DFT results

compound & theory & remark & inverse interface capacitance with relaxed ions [m²/F] & added equivalent oxide thickness with relaxed ions [Å] \\
\hline
tetragonal LaOF(001) on fcc Au(100) & r2SCAN+rVV10 & an idealized interface; this method failed its lab check & 1.0 & 0.4 \\
Pmc21 AlGaN2(100) on P42/mnm MoO2(101) & r2SCAN+rVV10 & an idealized interface; this method failed its lab check & -0.6 & -0.2 \\
Cm ScAl3N4(010) on P42/mnm MoO2(101) & r2SCAN+rVV10 & an idealized interface; this method failed its lab check & -0.9 & -0.3 \\
monoclinic HfO2(10-1) on bcc Mo(110) & r2SCAN+rVV10 & an idealized interface; this method failed its lab check & -0.4 & -0.1 \\
hexagonal BN(0001) on fcc Al(111) & r2SCAN+rVV10 & an idealized interface; this method failed its lab check & 3.7 & 1.3 \\
Ia-3 Lu2O3(110) on Pm-3m NiAl(110) & r2SCAN+rVV10 & an idealized interface; this method failed its lab check & 0.3 & 0.1 \\
trigonal GeO2(10-10) on hexagonal WC(11-20) & r2SCAN+rVV10 & an idealized interface; this method failed its lab check & -1.8 & -0.6 \\
c-BN(110) on cubic TiN(100) & r2SCAN+rVV10 & carriers leaked into the film; an idealized interface; this method failed its lab check & -1.5 & -0.5 \\
trigonal Mg(OH)2(0001) on cubic Ir(111) & r2SCAN+rVV10 & carriers leaked into the film; an idealized interface; this method failed its lab check & -3.4 & -1.2 \\
R-3c AlF3(11-20) on Fm-3m Au(110) & r2SCAN+rVV10 & an idealized interface; this method failed its lab check & -13.8 & -4.8 \\
Pnma YScO3(001) on Pm-3m FeCo(110) & r2SCAN+rVV10 & an idealized interface; this method failed its lab check & -0.5 & -0.2 \\